First-principles data

* Ta₂Mo (space group I4/mmm, tetragonal): the Boltzmann equation for a metal (on r²SCAN's electron-phonon coupling, with PBEsol's spin-orbit correction) r2SCAN electron mean free path at 300 K, including any spin-orbit correction 6.4 nm, resistivity due to phonon scattering at 300 K, calculated with the r2SCAN functional and any correction for spin-orbit interaction 13.84 μΩ cm, ρ(300 K) for 8 nm × 8 nm wire (r2SCAN, SOC-corrected where applicable) 18.9 μΩ cm, τ_Drude (300 K, r2SCAN, SOC-corrected where applicable) 8.5 fs, ratio of the largest to the smallest principal resistivity 2.18, minimum eigenvalue of the electron-phonon resistivity tensor ρ_e-ph at 300 K 11.34 μΩ cm